compound, symmetry, case, theory, remark, result
skutterudite IrAs₃, -, iridium-site vacancy, r2SCAN with HSE06 band edges, further charges may be stable, N_unpaired (q = -2) 1; N_unpaired (q = -3) 0.00
Ge(SeO₃)₂, P2₁/c, hydrogen interstitial defect, r2SCAN with HSE06 band edges, -, N_unpaired (q = +1) 0.00; N_unpaired (q = 0) 1; N_unpaired (q = -1) 0.00
rhombohedral BaTiO₃, -, iron interstitial defect, r2SCAN with HSE06 band edges, -, N_unpaired (q = +4) 4; N_unpaired (q = +3) 3; N_unpaired (q = +2) 2; N_unpaired (q = +1) 1
Ca₃In₂Si₃O₁₂, Ia3̄d, fluorine substitutional on oxygen, r2SCAN with HSE06 band edges, -, N_unpaired (q = +1) 0.00; N_unpaired (q = 0) 1; N_unpaired (q = -1) 0.00